Calculated properties

Task: estimate the r²SCAN+rVV10 result for the cadmium zinc sulfide Cd3ZnS4 (I-42m).
Answer: cell volume 375.2 Å³ and number of atoms in the cell 16

Task: estimate the r²SCAN-L result for wurtzite BAs (P63mc).
Answer: cell volume (Z = 2) 55.11 Å³

Task: estimate the PET-OMAD-S+D3(BJ) (machine-learned potential) result for SiGeS2Se2 (P21).
Answer: cell volume (12 atoms) 274.7 Å³

Task: estimate the DFT-PBEsol result for Y6PSe3S2 (C2/m).
Answer: cell volume (24 atoms) 528.2 Å³ and volume per atom 22.01 Å³

Q: What does rVV10 give for ZrTiS2Se2 (P2/m)?
A: The cell volume (6 atoms) is 136.8 Å³ and the volume per atom is 22.80 Å³.

Task: estimate the r²SCANh result for BiAg16B15O32 (P1).
Answer: cell volume 936.3 Å³ and number of atoms in the cell 64

Task: estimate the hybrid DFT (HSE06) result for the barium calcium hafnium oxide BaCaHf2O6 (R3).
Answer: cell volume (hexagonal axes) 415.8 Å³ and number of formula units Z 3

Task: estimate the DFT (r2SCAN) result for Mg2HfTiP2N2 (P-1).
Answer: cell volume 118.6 Å³, number of formula units Z 1 and volume per atom 14.82 Å³

Task: estimate the PBE0-1/3 result for the rubidium potassium iridium bromide Rb2KIrBr6 (Fm-3m).
Answer: cell volume 1392 Å³ and number of atoms in the cell 40

Task: estimate the vdW-DF-C09 result for RhIr2Al3 (P4/mmm).
Answer: cell volume (Z = 1) 80.95 Å³ and volume per atom 13.49 Å³

Q: What does hybrid DFT (HSE06) give for AlCu2Mn Heusler alloy?
A: The cell volume is 217.5 Å³ and the number of atoms in the cell is 16.

Task: estimate the DFT-PBEsol result for Pt2I3Br2Cl (P1).
Answer: cell volume 473.8 Å³ and number of atoms in the cell 16